Calculations on nickel diselenide (C2/m) (biaxially strained by +3.6% in the (001) plane) with DFT-PBEsol yield a DOS near E_F (about ±0.2 eV) of 0.548 states/eV per atom, an energy relative to the unstrained structure of 21.77 meV per atom and a mean in-plane normal stress in the tension-positive convention of 5.412 GPa.

Calculations on the hydrogen interstitial (Hᵢ) in MgCdTe₂ (I4̄2d) (growth conditions giving the lowest defect formation energy) with r²SCAN+rVV10 with HSE06 band edges yield a formation energy in the +1 charge state with the Fermi level at the valence band maximum of 0.95 eV and a formation energy in the -1 charge state with the Fermi level at the valence band maximum of 3.34 eV.

Calculations on paraelectric antimony sulfoiodide (Pnma) with OFR2 yield a bulk modulus B_0 of 17 GPa.

Calculations on C₁₂H₁₈O₄ (Cc) with r²SCAN+rVV10 yield a H–O nearest-neighbor distance of 0.99 Å, a C–H nearest-neighbor distance of 1.09 Å and a C–O nearest-neighbor distance of 1.42 Å.

Calculations on Nb₂RuAu (I4/mmm) with DFT-r2SCAN yield a density of states at the Fermi level with spin-orbit coupling of 0.75 per eV per atom.

With DFT-HSE06, we obtain for MgCd₂Te₃ (Cc) a calculated min. direct gap of 2.15 eV and a calculated band gap with SOC of 1.86 eV.

With DFT-r2SCAN, we obtain for bismuth tungstate (C2/m) an electron DOS effective mass of 2.9 mₑ, a N_C (300 K) of 1.2e+20 cm⁻³, an energy separation to the next conduction band of 0.03 eV, a m_h of 2.8 mₑ, a hole density-of-states effective mass of 5.5 mₑ and a N_v at 300 K of 3.2e+20 cm⁻³.

Calculations on NiCo₃O₄ (Pm3̄m) with r²SCAN+U yield a volumetric mass density of 6.51 g/cm³.

With DFT-r2SCAN, we obtain for YAlSn (Cmcm) an Al–Sn nearest-neighbor distance of 2.90 Å and an Y–Sn nearest-neighbor distance of 3.10 Å.

With DFT-r2SCAN, we obtain for Li₂NbO₃ (C2/m) an electron effective mass along an axis tilted 2 degrees from [101̄] of 1.5 mₑ, an electron effective mass along an axis tilted 2 degrees from [101] of 2.3 mₑ and an electron effective mass along b of 3.7 mₑ.

Calculations on MgZnO₂ (C2/m) (biaxially strained by +3% in the (001) plane) with DFT-r2SCAN yield a mean atomic volume of 9.9 Å³/atom.

Calculations on Sc₃ZnN (Imma) with DFT-r2SCAN yield a Sc–N nearest-neighbor distance of 2.20 Å and a Sc–Zn nearest-neighbor distance of 2.77 Å.

Calculations on TiTaAl₂ (P4/mmm) with DFT-r2SCAN yield a formation energy per atom of -0.37 eV atom⁻¹.

With r²SCAN shifted to the HSE06 gap, we obtain for RbK₂Gd(PO₄)₂ (P3̄m1) a long-wavelength index of refraction of 1.59, an electronic part of the relative permittivity (ε_el) of 2.53, an optical constant n at 589 nm of 1.60, a birefringence Δn at long wavelengths of 0.003, a birefringence at 589 nm of 0.003 and an Abbe number V_d of 78.

Calculations on a neutral Sc vacancy in Sc2S3 (Fddd) (site 16g at 0.12 0.12 0.04, Sc-rich) with DFT-r2SCAN yield an unrelaxed formation energy E_f of 9.67 eV.

With DFT-HSE06, we obtain for an arsenic substitutional on silicon (As_{Si}) in BaSi(PO₄)₂ (C2/m) (remark: further charges may be stable) a (+1/-1) thermodynamic transition level above the valence band edge of 3.62 eV, a (+1/-1) thermodynamic transition level below the conduction band edge of 3.78 eV, a (-1/-3) thermodynamic transition level above the valence band edge of 6.14 eV and a (-1/-3) thermodynamic transition level below the conduction band edge of 1.26 eV.